{"formula": "tetragonal Li6SbAs", "sg": "P4/mmm", "xc": "DFT (LDA)", "remark": "doubtful: it includes the strain energy of another functional's geometry", "excess enthalpy over a mechanical mixture of Fm-3m Li3Sb and Fm-3m Li3As [meV atom⁻¹]": 10.86}